{"compound": "CaF2-type PtAl2", "method": "SCAN+rVV10", "cell volume V (Z = 4) [Å³]": 201.0}
{"compound": "Ir4Zn3In3", "space_group": "P2/m", "method": "PET-MAD-S 1.6 (machine-learned potential)", "cell volume V [Å³]": 176.2, "number of atoms in the cell": 10, "volume per atom [Å³]": 17.62}
{"compound": "Pt2CrS6", "space_group": "C2/m", "method": "r2SCAN+rVV10", "cell volume (Z = 2) [Å³]": 340.4, "volume per atom [Å³]": 18.91}
{"compound": "ω-Ta", "method": "PET-OMat-S (machine-learned potential)", "unit cell volume (3 atoms) [Å³]": 55.97}
{"compound": "Cd2GeSe4", "space_group": "I-4", "method": "DFT (LDA)", "unit cell volume [Å³]": 351.3, "number of formula units Z": 2, "volume per atom [Å³]": 25.10}
{"compound": "RuB", "space_group": "I4_1md", "method": "r2SCAN+D3(BJ)-ATM", "unit cell volume [Å³]": 80.54, "number of atoms in the cell": 8}
{"compound": "RbAuI3", "space_group": "C2/m", "method": "MACE-MPA-0 (machine-learned potential)", "cell volume [Å³]": 883.2, "number of atoms in the cell": 20}
{"compound": "V5Ge3C", "space_group": "P63/mcm", "method": "DFT-r2SCAN", "conventional cell volume [Å³]": 228.6, "number of formula units Z": 2}
{"compound": "Ba2Sr2Pd2Au", "space_group": "R3m", "method": "PET-OMAD-S (machine-learned potential)", "volume of the conventional unit cell (hexagonal axes, Z = 3) [Å³]": 649.1}
{"compound": "LaFI2", "space_group": "P6_3/mmc", "method": "HSE06+D3", "cell volume V (Z = 2) [Å³]": 255.3}
{"compound": "Cu4CoO3", "space_group": "Ima2", "method": "PBE+U", "unit cell volume (Z = 4) [Å³]": 434.6}
{"compound": "LiZrPdAl", "space_group": "F-43m", "method": "DFT-r2SCAN", "unit cell volume [Å³]": 254.7, "number of formula units Z": 4}
{"compound": "3C-SiC", "space_group": "F-43m", "method": "rSCAN", "volume of the conventional unit cell (8 atoms) [Å³]": 82.66}
{"compound": "KNbS2", "space_group": "P63/mmc", "method": "DFT-PBEsol", "unit-cell volume (8 atoms) [Å³]": 156.2, "volume per atom [Å³]": 19.53}
{"compound": "Co6In2CN", "space_group": "Fm-3m", "method": "r2SCAN+rVV10", "volume of the conventional unit cell [Å³]": 445.9, "number of formula units Z": 4, "volume per atom [Å³]": 11.15}
{"compound": "MgCu5", "space_group": "P6/mmm", "method": "WC", "cell volume V (6 atoms) [Å³]": 81.78}
{"compound": "Ca4BiTe2Br", "space_group": "I4/mmm", "method": "optB88-vdW", "cell volume V (Z = 2) [Å³]": 510.4}
{"compound": "AuAsO4", "space_group": "C2/c", "method": "HSEsol", "volume of the conventional unit cell [Å³]": 369.6, "number of atoms in the cell": 24}
{"compound": "ZrBr", "space_group": "R-3m", "method": "r2SCAN+D4", "unit cell volume (hexagonal axes) [Å³]": 306.4, "number of atoms in the cell": 12, "volume per atom [Å³]": 25.53}
{"compound": "TlNi2S3", "space_group": "P-3m1", "method": "DFT-r2SCAN", "unit-cell volume (12 atoms) [Å³]": 231.8}
{"compound": "Ta4SnGeC2", "space_group": "P-6m2", "method": "DFT-r2SCAN", "cell volume V [Å³]": 119.4, "number of formula units Z": 1}
{"compound": "Al5P4Sb", "space_group": "I-4m2", "method": "DFT-r2SCAN", "cell volume [Å³]": 442.5, "number of formula units Z": 2}
{"compound": "LiH", "space_group": "Fm-3m", "method": "PBE+D3", "unit cell volume (Z = 4) [Å³]": 58.32, "volume per atom [Å³]": 7.290}
{"compound": "alpha-Ga2O3", "space_group": "R-3c", "method": "DFT-r2SCAN", "volume of the unit cell (hexagonal axes) [Å³]": 291.5, "number of formula units Z": 6, "volume per atom [Å³]": 9.716}